First-principles data

Hf3Ge2 in P4/mbm
functional: BEEF-vdW
unit cell volume (Z = 2): 190.1 Å³